Calculated properties

We ran PBEsol+U on paraelectric LiNbO3 (space group R-3c) and found that its volume of the conventional unit cell (hexagonal axes, 30 atoms) is 317.3 Å³ and its volume per atom is 10.58 Å³.

We ran r2SCAN+SOC on WTi<sub>5</sub>C<sub>3</sub>N<sub>3</sub> (space group P4mm) and found that its volume of the conventional unit cell is 118.2 Å³ and its number of formula units Z is 1.

When CuGaSnSe<sub>4</sub> (space group I-4) is calculated with r2SCAN meta-GGA, the volume of the conventional unit cell is 352.1 Å³ and the number of atoms in the cell is 14.

We ran HISS+SOC on Cu2CdGeS2Se2 (space group C2) and found that its volume of the conventional unit cell (16 atoms) is 342.2 Å³ and its volume per atom is 21.38 Å³.

We ran r2SCAN+rVV10 on Cs<sub>2</sub>Pa<sub>2</sub>Se<sub>5</sub> (space group Cmce) and found that its volume of the conventional unit cell (36 atoms) is 1113 Å³.

We ran BEEF-vdW on Pb<sub>3</sub>Hg<sub>2</sub>SSe<sub>4</sub> (space group R3m) and found that its volume of the conventional unit cell (hexagonal axes, 30 atoms) is 1096 Å³ and its volume per atom is 36.54 Å³.

When RbSbB<sub>2</sub>O<sub>6</sub> (space group Pmn2<sub>1</sub>) is calculated with HSE06+D3, the volume of the conventional unit cell is 260.8 Å³, the number of atoms in the cell is 20 and the volume per atom is 13.04 Å³.

When SrYCo<sub>4</sub>C<sub>4</sub> (space group F222) is calculated with GGA-PBEsol, the volume of the conventional unit cell is 448.7 Å³ and the number of atoms in the cell is 40.

We ran MACE-MPA-0 (machine-learned potential) on La<sub>2</sub>Li<sub>3</sub>Ag (space group R-3m) and found that its volume of the conventional unit cell (hexagonal axes, 18 atoms) is 439.9 Å³.

When AuCuBr6 (space group R-3) is calculated with HSE06 hybrid DFT, the volume of the conventional unit cell (hexagonal axes, Z = 3) is 658.8 Å³.

We ran GGA-PBEsol on TiCo (space group Pm-3m) and found that its volume of the conventional unit cell (Z = 1) is 25.28 Å³.

We ran MACE-MPA-0 (machine-learned potential) on LuIr (space group P6<sub>3</sub>/mmc) (remark: doubtful: it relaxed to a cell whose proportions differ from the given one's by over 8%) and found that its volume of the conventional unit cell is 86.93 Å³ and its number of atoms in the cell is 4.

When GaAl<sub>2</sub>P<sub>3</sub> (space group I-4m2) is calculated with GGA-PBE, the volume of the conventional unit cell (12 atoms) is 252.7 Å³.

When CdHg2Zn2Se5 (space group R3m) is calculated with MACE-MPA-0+D3(BJ) (machine-learned potential), the volume of the conventional unit cell (hexagonal axes) is 797.3 Å³ and the number of formula units Z is 3.

When Ni<sub>3</sub>Sb (space group Pm-3m) is calculated with DFT-LDA, the volume of the conventional unit cell is 48.59 Å³ and the number of formula units Z is 1.

When Ba2InGeSe5 (space group Cmc21) is calculated with r2SCAN+rVV10, the volume of the conventional unit cell (36 atoms) is 1036 Å³ and the volume per atom is 28.78 Å³.

We ran PET-OMat-S (machine-learned potential) on ErRu2GeC (space group Cmcm) and found that its volume of the conventional unit cell (Z = 4) is 311.8 Å³.

When Nb5N8 (space group Cmm2) is calculated with r2SCAN meta-GGA, the volume of the conventional unit cell is 824.5 Å³ and the number of atoms in the cell is 78.

When Ga2Al3As4Sb (space group R3m) is calculated with r2SCAN meta-GGA, the volume of the conventional unit cell (hexagonal axes, 30 atoms) is 722.8 Å³.

When chromium thiophosphate (CrPS<sub>4</sub>) (space group C2/m) is calculated with r2SCAN+rVV10, the volume of the conventional unit cell (24 atoms) is 486.0 Å³ and the volume per atom is 20.25 Å³.

When La<sub>2</sub>Zn<sub>6</sub>SnGe<sub>2</sub> (space group Amm2) is calculated with vdW-DF2, the volume of the conventional unit cell (Z = 2) is 495.5 Å³ and the volume per atom is 22.52 Å³.

We ran LAK on BaBiN3 (space group Pm-3m) and found that its volume of the conventional unit cell (5 atoms) is 87.03 Å³.

We ran rev-vdW-DF2 on potassium perchlorate (KClO<sub>4</sub>) (space group I4<sub>1</sub>/a) and found that its volume of the conventional unit cell (Z = 4) is 359.3 Å³.

We ran SevenNet-0 (machine-learned potential) on HfZr<sub>2</sub>TiN<sub>4</sub> (space group Pmmm) and found that its volume of the conventional unit cell is 92.61 Å³, its number of atoms in the cell is 8 and its volume per atom is 11.58 Å³.